First-principles data

When monoclinic InAu₂Bi in No. 6 (at 2 GPa) is calculated with DFT (r2SCAN), the average volume per atom is 22.5 Å³/atom. When tetragonal VIr₂Zn in No. 123 is calculated with AM05, the average volume per atom is 13.5 Å³/atom. When Ca5Zn2Sn5 in Immm is calculated with DFT (r2SCAN), the average volume per atom is 26.7 Å³/atom. When MAB phase Mo₂AlB₂ in No. 65 is calculated with DFT (r2SCAN), the average volume per atom is 11.1 Å³/atom.